* Tl₃Re₂OCl₁₀ (I4/mmm): r2SCAN+rVV10 volume 26.0 Å³ per atom
* GdBi₁₁Ge₁₂Te₃₆ (C2): r2SCAN+rVV10 density 6.44 g/cm³, energy above competing phases 19 meV/atom, cohesive energy 3.08 eV/atom